Simulation summary

## trigonal W<sub>3</sub>O<sub>6</sub>(BO<sub>3</sub>)<sub>2</sub> in P31m, no. 157
DFT (r2SCAN) results
E<sub>form</sub>: -2.34 eV/atom

## HgAl2S4 in I-4
SCAN results
remark: doubtful: it includes the strain energy of another functional's geometry
E<sub>form</sub>: -1.03 eV/atom

## orthorhombic CaRuRh<sub>2</sub>B<sub>2</sub> in Cmmm, no. 65
DFT-PBEsol results
E<sub>form</sub>: -0.53 eV/atom

## rhombohedral Sb<sub>2</sub>TeSe<sub>2</sub> in R3m, no. 160
r²SCAN+D4 results
E<sub>form</sub>: -0.23 eV/atom

## rhombohedral Li<sub>3</sub>Fe<sub>3</sub>NiO<sub>8</sub> in R-3m, no. 166
DFT (r2SCAN) results
E<sub>form</sub>: -1.72 eV/atom

## monoclinic Ga<sub>2</sub>PN in C2/m, no. 12
DFT (LDA) results
remark: doubtful: it includes the strain energy of another functional's geometry
E<sub>form</sub>: -0.26 eV/atom

## orthorhombic IrSeI in Pnma, no. 62
rev-vdW-DF2 results
E<sub>form</sub>: -0.04 eV/atom

## orthorhombic HfSe<sub>2</sub> in Pnnm, no. 58
DFT-PBE results
E<sub>form</sub>: -1.19 eV/atom

## orthorhombic ThIF<sub>3</sub> in Pnma, no. 62
r²SCAN+rVV10 results
E<sub>form</sub>: -3.63 eV/atom

## cubic ordered Cs<sub>0.5</sub>K<sub>0.5</sub> in Fm-3m, no. 225
DFT-PBE results
E<sub>form</sub>: 0.10 eV/atom

## tetragonal Ac<sub>2</sub>Pt<sub>2</sub>In in P4/mbm, no. 127
DFT (r2SCAN) results
E<sub>form</sub>: -1.10 eV/atom

## monoclinic ordered Cs<sub>0.5</sub>Rb<sub>0.5</sub>HBr<sub>2</sub> in C2/m, no. 12
r²SCAN+rVV10 results
E<sub>form</sub>: -1.15 eV/atom

## rhombohedral Ir<sub>3</sub>Cu<sub>3</sub>Al<sub>2</sub> in R-3m, no. 166
DFT-PBE results
E<sub>form</sub>: -0.14 eV/atom

## PdSCl in C2/m
r²SCAN+rVV10 results
E<sub>form</sub>: -0.54 eV/atom

## trigonal RuAgCu<sub>2</sub> in P3m1, no. 156
SevenNet-0 (machine-learned potential) results
E<sub>form</sub>: 0.28 eV/atom

## triclinic Tl<sub>6</sub>InAs<sub>3</sub> in P-1, no. 2, non-spin-polarized
r²SCAN+rVV10 results
E<sub>form</sub>: -0.05 eV/atom

## orthorhombic CaLu<sub>2</sub>O<sub>4</sub> in Pnma, no. 62
r²SCAN+rVV10 results
E<sub>form</sub>: -3.71 eV/atom

## Ti3Sn4Ge2F24 in C2
rev-vdW-DF2 results
E<sub>form</sub>: -2.86 eV/atom

## NaGaS2 in I4/mcm
r²SCAN+rVV10 results
E<sub>form</sub>: -1.10 eV/atom

## rhombohedral ordered Li<sub>2</sub>Se<sub>0.5</sub>S<sub>0.5</sub> in R-3m, no. 166, 1/1 superlattice
DFT (r2SCAN) results
E<sub>form</sub>: -1.47 eV/atom

## orthorhombic TiSiO<sub>4</sub> in Cmmm, no. 65
DFT (r2SCAN) results
E<sub>form</sub>: -3.07 eV/atom

## triclinic Cs<sub>9</sub>Mo<sub>6</sub>Re<sub>5</sub>O<sub>40</sub> in P1, no. 1, non-spin-polarized
DFT (r2SCAN) results
E<sub>form</sub>: -2.12 eV/atom

## stibioclaudetite (SbAsO3) in P21/c
HSE06+D3 results
E<sub>form</sub>: -1.26 eV/atom

## trigonal ordered CdS<sub>0.5</sub>Se<sub>0.5</sub> in P3m1, no. 156
DFT-PBEsol results
E<sub>form</sub>: -0.58 eV/atom